Calculated properties

formula	symmetry	functional	result
LiMgPtSb	F-43m	r²SCAN	interband ε2 (3 eV) 16; interband ε2 (5 eV) 8.2
monoclinic Mg2Pd8Ag	C2/m	r²SCAN	interband ε2 (3 eV) 10; interband ε2 (5 eV) 5.2
orthorhombic MgZnAl	Pnma	r²SCAN	interband ε2 (3 eV) 13; interband ε2 (5 eV) 2.3
hexagonal SrNi3Ge2	P63/mmc	r²SCAN	interband ε2 (3 eV) 7.8; interband ε2 (5 eV) 7.2
Nb2Au	Fmmm	r²SCAN	interband ε2 (0.5 eV) 48; interband ε2 (0.75 eV) 51; interband ε2 (1 eV) 56; interband ε2 (1.25 eV) 44; interband ε2 (1.5 eV) 34; interband ε2 (2 eV) 26
orthorhombic CaRhBi3	Amm2	r²SCAN+rVV10	interband ε2 (0.5 eV) 39; interband ε2 (0.75 eV) 42; interband ε2 (1 eV) 40; interband ε2 (1.25 eV) 33; interband ε2 (1.5 eV) 28; interband ε2 (2 eV) 20
Sc3Ag4Ga2	C2/m	r²SCAN	interband ε2 (3 eV) 8.8; interband ε2 (5 eV) 7.5
tetragonal LaPtGe3	I4mm	r²SCAN	interband ε2 (0.5 eV) 32; interband ε2 (0.75 eV) 24; interband ε2 (1 eV) 22; interband ε2 (1.25 eV) 22; interband ε2 (1.5 eV) 28; interband ε2 (2 eV) 28
ScIr2Ga7	I4/mmm	r²SCAN	interband ε2 (3 eV) 13; interband ε2 (5 eV) 8.7
hexagonal MgIrZn4	P6/mmm	r²SCAN	interband ε2 (3 eV) 14; interband ε2 (5 eV) 8.1
HfZr3	Pmm2	r²SCAN	interband ε2 (3 eV) 18; interband ε2 (5 eV) 8.4
rhombohedral BaCaCuAl	R3m	r²SCAN+rVV10	interband ε2 (0.5 eV) 60; interband ε2 (0.75 eV) 43; interband ε2 (1 eV) 31; interband ε2 (1.25 eV) 25; interband ε2 (1.5 eV) 20; interband ε2 (2 eV) 8.3